Ba2LaTaO6 (R-3); r2SCAN+rVV10; unit cell volume (hexagonal axes, Z = 3) 481.0 Å³
Sr2Cu2SiGe3 (Amm2); DFT (r2SCAN); unit cell volume 325.5 Å³; number of atoms in the cell 16; volume per atom 20.34 Å³
ordered AcZn0.5Hg0.5 (Fm-3m); DFT-PBEsol; unit cell volume 478.8 Å³; number of atoms in the cell 16
LaFe3Ge2 (P6_3/mmc); DFT (r2SCAN); unit cell volume 207.1 Å³; number of atoms in the cell 12; volume per atom 17.26 Å³
K2Na2MgZn3P4 (Fmm2); PBEsol+U; unit cell volume (48 atoms) 1001 Å³; volume per atom 20.86 Å³
RbCl2 (I4/mmm); B1WC; unit cell volume (12 atoms) 433.1 Å³; volume per atom 36.09 Å³
V3C2 (R-3c); DFT-PBEsol; unit cell volume (hexagonal axes, 30 atoms) 299.4 Å³
Co2VSi (Fm-3m); PET-OMat-S (machine-learned potential); unit cell volume 182.5 Å³; number of formula units Z 4
WSSe (P3m1); GFN1-xTB (tight binding); unit cell volume 214.4 Å³; number of atoms in the cell 12; volume per atom 17.86 Å³
Ca5GeP2 (Pnma); DFT (r2SCAN); unit cell volume 844.2 Å³; number of atoms in the cell 32
C7H5BrO2 (P21); rVV10; unit cell volume 325.1 Å³; number of formula units Z 2; volume per atom 10.84 Å³
Cr2In (I4/mmm); DFT-PBEsol; unit cell volume (Z = 2) 84.58 Å³